DFT results

r2SCAN predicts that BaAu3Zn2 in Cmcm has a reflectivity at 450 nm of 54 %, a reflectivity at 550 nm of 63 %, a reflectivity at 633 nm of 64 % and a reflectivity at 650 nm of 65 %. r2SCAN gives IrK2F6 in P-3m1, No. 164 a T_MFA of 5.7 K and a θCW of -5.9 K. MS1 predicts that NiAgRb2F6 in Fm-3m, No. 225 (remark: doubtful: it includes the strain energy of another functional's geometry) has a ΔEf of -2.15 eV/atom. r2SCAN gives thiospinel MnCo2S4 a calculated minimum direct energy gap of 1.00 eV.